DFT results

formula	space group	system	method	result
BAlN2	P-4m2	-	DFT-PBE	formation energy -0.97 eV per atom
NaLi2Sb	#225	pressure: 2.5 GPa	DFT-PBEsol	lowest optical phonon at the zone centre (negative if imaginary) 159.8 cm⁻¹; mean lattice thermal conductivity at 300 K 5.359 W/(m K); mean lattice thermal conductivity at 300 K with a single isotope of each element 5.570 W/(m K)
PdPtI4	#15	-	r2SCAN+rVV10	density 7.03 g/cm³; cohesive energy 2.92 eV/atom
SrSn2Cl6	P3	-	r2SCAN+rVV10	volume 25.4 Å³ per atom
LaMo2P2	#139	-	DFT-r2SCAN	net magnetic moment 0.00 μB per atom
TiMoN	#109	-	DFT-r2SCAN	lowest optical phonon at the zone centre (negative if imaginary) 118.8 cm⁻¹
NaBeN	#131	-	r2SCAN+rVV10	net magnetic moment 0.00 μB per atom
TiNbSbO6	Cc	-	DFT-HSE06	theoretical least direct gap 3.49 eV
Nd3AgSiSe7	#173	-	r2SCAN+rVV10	lowest optical vibration at Γ 35 cm⁻¹; highest vibration at Γ, with the longitudinal shift 452 cm⁻¹; mean frequency of the polar vibrations 111 cm⁻¹
Pd2GaBr7	#12	-	r2SCAN+rVV10	density 4.62 g/cm³; energy above competing phases 36 meV/atom; cohesive energy 2.80 eV/atom
AlB2N2P	#119	-	DFT-PBEsol	formation energy -0.68 eV per atom
NaBaSrPt	#156	-	DFT-r2SCAN	density 4.26 g/cm³; cohesive energy 3.14 eV/atom; states at Fermi level 0.61 per eV per atom